First-principles data

compound  space group  functional  structural energy difference relative to the P21/c form [meV atom⁻¹]
Cl  Cmce, orthorhombic  RPA@r2SCAN  -15.39